monoclinic NiPd6InTe (C2/m), double counting: fixed, bands: pbesol, kelvin: 600 / PBEsol+DMFT at 600 K with a fixed double counting, paramagnetic / DMFT spectral gap in the paramagnetic state 0.0 eV / largest long-time local moment (z component, paramagnetic DMFT) 0.88 Bohr magnetons / highest DMFT-calculated instantaneous local moment along the quantization axis 1.06 Bohr magnetons
2H-copper scandium oxide (P6_3/mmc), fluorine incorporated on the oxygen sublattice (F_O) / hybrid DFT (HSE06) / (+/−) CTL above the VBM 2.73 eV / (+/−) CTL below the CBM 0.94 eV
monoclinic Y5Os2O12 (C2/m) / DFT (r2SCAN) / a-axis hole effective mass 9.8 m₀ / hole eff. mass (b direction) 20 m₀
orthorhombic CaMg3O4 (Cmmm) / hybrid DFT (HSE06) / calculated minimum vertical gap between the valence and conduction bands 5.81 eV / calculated Eg^SOC 5.80 eV
HfZr3Zn4 (P4/mmm) / DFT (r2SCAN) / cell volume per atom 18.2 Å^3/atom
rhombohedral ordered In0.5Ga0.5As0.25Sb0.75 (R-3m), -2.25% uniaxial strain along [0001] / r²SCAN-L (remark: doubtful) / mean density of states in a window of roughly ±0.2 eV centred on EF 0.605 states/eV per atom
hexagonal ZrFeSb (P6_3mc) / DFT (r2SCAN) / bulk modulus B 109 GPa
Ba2SrBN3 (P4/mmm) / DFT (r2SCAN) (remark: has imaginary modes; without LO-TO splitting) / top zone-centre optical mode 1674 cm⁻¹
cubic V6MnAl (Pm-3) / DFT (r2SCAN) / mean V Bader volume 12.6 Å3 / mean Mn Bader volume 16.1 Å3 / mean Al Bader volume 14.5 Å3
monoclinic CaLaCuFeO6 (Pc) / r²SCAN+U / Cu atomic magnetic moment μ(Cu) -0.82 Bohr magnetons / Fe atomic magnetic moment μ(Fe) 3.22 Bohr magnetons
westerveldite (iron arsenide) / DFT (r2SCAN) / density ρ 7.75 g/cm³ / energy above the convex hull of competing phases 0 meV per atom / E_coh 3.87 eV atom⁻¹ / electronic density of states at the Fermi level N(EF) 0.07 per eV per atom; vs measured: density 7.83 g/cm³ (298 K)
AuAlS2 (I-42d) / rSCAN / conduction-band effective mass 0.20 m₀
BaAu2O4(101) (I4_1/a)/MgAl2Se4(0001) (R-3m) heterojunction / r²SCAN+rVV10 with HSE06 band edges / valence band step from MgAl2Se4 to BaAu2O4 -0.96 eV / conduction band step from MgAl2Se4 to BaAu2O4 0.08 eV
trigonal CaLaPd2P2 (P-3m1) / DFT (r2SCAN) / reflection dip wavelength λ_dip 520 nm / reflectivity at the dip wavelength 33 %
ε-Bi2O3 (Pccn), electrons / r²SCAN+SOC / Seebeck coefficient at 600 K and a carrier concentration of 1e+18 cm⁻³ -562 μV/K / Seebeck coefficient at 600 K and a carrier concentration of 1e+19 cm⁻³ -365 μV/K / Seebeck coefficient at 600 K and a carrier concentration of 1e+20 cm⁻³ -185 μV/K / Seebeck coefficient at 600 K and a carrier concentration of 1e+21 cm⁻³ -67 μV/K
monoclinic YMo2SbO9 (C2/c), 121Sb Mössbauer parameters / DFT (r2SCAN) / Sb isomer shift δ (vs. InSb) -3.77 mm/s / nuclear quadrupole coupling constant of antimony 17.49 mm/s / main component Vzz of the EFG tensor at Sb -39.9 ×10²¹ V/m² / EFG asymmetry (Sb) 0.05
Al3Sc(111)–HfSiO4(101) interface / r²SCAN+rVV10 with HSE06 band edges / n-type Schottky barrier height 3.00 eV
trigonal Mg5OS4 (P3m1) / r²SCAN+rVV10 / density ρ 2.63 g/cm³ / energy above the convex hull of competing phases 160 meV per atom / E_coh 4.23 eV atom⁻¹
monoclinic C16H22N8O (C2) / r²SCAN+rVV10 / E above hull 156 meV per atom / E_coh 4.72 eV atom⁻¹ / density ρ 1.33 g/cm³
Sc2PSb (P63/mmc) / DFT (PBEsol) / bulk modulus B 84 GPa
NbBe12 (I4/mmm) / DFT (r2SCAN) / cell volume per atom 8.7 Å^3/atom
rhombohedral Na2MoBr6 (R-3), -4.5% uniaxial strain along [11-20] / hybrid DFT (HSE06) / maximum local spin moment 1.656 Bohr magnetons
Sc4ZnPt7 (P1), close pair / rev-vdW-DF2 (remark: doubtful: it includes the strain energy of another functional's geometry) / defect–defect interaction energy (negative if attractive) 0.420 eV
orthorhombic Hf5ZrFe6 (Cmmm) / DFT (r2SCAN) / main component Vzz of the EFG tensor at Zr 0.82 ×10²¹ V/m² / EFG asymmetry (Zr) 0.20 / magnitude of e²qQ/h at the Zr site 3.47 MHz / highest Zr NQR frequency 1.03 MHz
BaAuAgGe2 (I-4m2), (100) surface, 4.6 Å film / DFT (PBEsol) / specific surface energy 0.80 J/m²
tetragonal Ca3Ti2O7 (I4/mmm) / DFT (r2SCAN) (remark: has imaginary modes) / largest imaginary phonon frequency -169 cm⁻¹ / highest phonon frequency ω_max 887 cm⁻¹ / highest LO phonon frequency at Γ 826 cm⁻¹
Ba3ZnOs2O9 (P63/mmc), 189Os Mössbauer spectrum / DFT (r2SCAN) / Os IS (vs. 189Ir source) -0.15 mm/s
monoclinic barium bismuthate (C2/m), +3% uniaxial strain along [001] / DFT (PBEsol) / strain energy 6.799 meV per atom / uniaxial stress σ (positive in tension) 4.571 GPa
monoclinic aluminum monoselenide (AlSe) (C2/m) / r²SCAN+D3(BJ) (remark: without LO-TO splitting) / top zone-centre optical mode 472 cm⁻¹
monoclinic ordered BeSiAs1.5P0.5 (C2), conduction-band electrons / r²SCAN+SOC / Seebeck coefficient at 300 K and a carrier concentration of 1e+18 cm⁻³ -441 μV/K / Seebeck coefficient at 300 K and a carrier concentration of 1e+19 cm⁻³ -253 μV/K / Seebeck coefficient at 300 K and a carrier concentration of 1e+20 cm⁻³ -110 μV/K / Seebeck coefficient at 300 K and a carrier concentration of 1e+21 cm⁻³ -38 μV/K
FrTmO2 (P63/mmc) / DFT (r2SCAN) / m*_DOS (electrons) 1.1 m₀ / conduction-band effective DOS at 300 K 2.9e+19 per cm³ / spacing of the two lowest CBs 0.28 eV / mh 1.2 m₀ / DOS effective mass m*_DOS (holes) 1.4 m₀ / effective DOS Nv (T = 300 K) 4.4e+19 per cm³
P63/mmc Zr(10-11) on Fm-3m PbSe(100) / r²SCAN+rVV10 with HSE06 band edges (remark: this method failed a lab check: a barrier's change between two metals on one substrate) / p-type Schottky barrier height 0.124 eV